## AlMoTiV in F4̄3m
DFT (r2SCAN) results
log-log slope of magnetic moment versus volume: 3.74
bulk modulus (K): 156 GPa

## ScSe₈Ti₄ in C2
DFT (r2SCAN) results
log-log slope of magnetic moment versus volume: 1.50
bulk modulus (K): 52.2 GPa

## Co₃Ge₂Ti₂ in R3m
DFT (r2SCAN) results
log-log slope of magnetic moment versus volume: 2.41
bulk modulus (K): 184 GPa

## BHf₂Ni₂Rh₄ in I4/mmm
DFT (r2SCAN) results
log-log slope of magnetic moment versus volume: 2.36
bulk modulus (K): 230 GPa